{"compound": "trigonal GeO₂ (101̄1)/cubic RbH (110)", "method": "r2SCAN+rVV10", "shortest nearest-neighbor distance across the interface [Å]": 0.984}
{"compound": "TaN (101̄0) [P6̄2m]/rhombohedral Fe₂O₃ (0001)", "method": "r2SCAN+rVV10", "shortest nearest-neighbor distance across the interface [Å]": 1.96, "interface dipole barrier [eV]": 1.22}
{"compound": "hexagonal TaB₂ (0001)/cubic CuBr (110)", "method": "r2SCAN+rVV10", "shortest nearest-neighbor distance across the interface [Å]": 2.53, "interface dipole barrier [eV]": -0.01}
{"compound": "cubic ThRh₃ (100)/cubic GaP (110)", "method": "r2SCAN+rVV10", "shortest nearest-neighbor distance across the interface [Å]": 2.19, "interface dipole barrier [eV]": -0.23}
{"compound": "orthorhombic SrNbO₃ (100)/orthorhombic P (010)", "method": "r2SCAN+rVV10", "shortest nearest-neighbor distance across the interface [Å]": 2.50, "interface dipole barrier [eV]": -2.12}
{"compound": "P4132 Mo3Al2C(110) on Fd-3m Gd2Ti2O7(110)", "method": "r2SCAN+rVV10", "shortest nearest-neighbor distance across the interface [Å]": 1.80, "interface dipole barrier [eV]": 1.27}
{"compound": "rhombohedral Bi (011̄2)/tetragonal SrO₂ (001)", "method": "r2SCAN+rVV10", "shortest nearest-neighbor distance across the interface [Å]": 2.97, "interface dipole barrier [eV]": 0.350}
{"compound": "cubic Pt (111)/monoclinic HgCdO₂ (100), fit 2", "method": "r2SCAN+rVV10", "shortest nearest-neighbor distance across the interface [Å]": 2.06, "interface dipole barrier [eV]": 0.909}
{"compound": "cubic PtAl (100)/cubic CaO (100)", "method": "r2SCAN+rVV10", "shortest nearest-neighbor distance across the interface [Å]": 1.93, "interface dipole barrier [eV]": 2.99}
{"compound": "hexagonal Be (101̄0)/tetragonal ZnP₂ (001)", "method": "r2SCAN+rVV10", "shortest nearest-neighbor distance across the interface [Å]": 2.13, "interface dipole barrier [eV]": 0.30}
{"compound": "cubic LaS (100)/orthorhombic In₄Se₃ (010)", "method": "r2SCAN+rVV10", "shortest nearest-neighbor distance across the interface [Å]": 3.10, "interface dipole barrier [eV]": -1.96}
{"compound": "tetragonal IrO₂ (110)/trigonal ZrS₂ (0001)", "method": "r2SCAN+rVV10", "shortest nearest-neighbor distance across the interface [Å]": 1.62, "interface dipole barrier [eV]": 0.70}
{"compound": "I4/mmm Na2HgO2(001) on P3121 GeO2(01-11), fit 2", "method": "r2SCAN+rVV10", "shortest nearest-neighbor distance across the interface [Å]": 2.35}
{"compound": "Fm-3m Rh(111) on P63/mmc BaAgSb(0001)", "method": "r2SCAN+rVV10", "shortest nearest-neighbor distance across the interface [Å]": 2.89, "interface dipole barrier [eV]": 3.62}
{"compound": "Pm-3m ZrRh3(100) on Pnma Sr2Si(001)", "method": "r2SCAN+rVV10", "shortest nearest-neighbor distance across the interface [Å]": 2.29, "interface dipole barrier [eV]": 2.48}
{"compound": "cubic ThGe (100)/cubic PbS (100)", "method": "r2SCAN+rVV10", "shortest nearest-neighbor distance across the interface [Å]": 2.80}